{"formula": "BrIK2", "sg": "P4/mmm, tetragonal", "xc": "RPBE", "remark": "doubtful: it includes the strain energy of another functional's geometry", "energy of mixing ΔE_mix (reference states: KI and KBr, both in space group Fm-3m) [meV/atom]": 12.75}